Computed values

| crystal | symmetry | case | method | remark | result |
|---|---|---|---|---|---|
| α-Bi2O3 | P21/c | - | r²SCAN | - | elastic constant (C46) 6.6 GPa |
| AlHg₂AgS₄ | I-42m, #121 | V_Al | r2SCAN with HSE06 band edges | further charges may be stable | transition level above valence band (+3/+1) 0.74 eV; transition level below conduction band (+3/+1) 0.82 eV; transition level above valence band (+1/-1) 0.95 eV; transition level below conduction band (+1/-1) 0.61 eV; transition level above valence band (-1/-3) 1.35 eV; transition level below conduction band (-1/-3) 0.21 eV |